Ti3ZnN2 (P6_3/mmc), neutral nitrogen vacancy by DFT-r2SCAN => E_vac (most electronegative element) 4.09 eV, vacancy-induced change in total magnetic moment 0.00 Bohr magnetons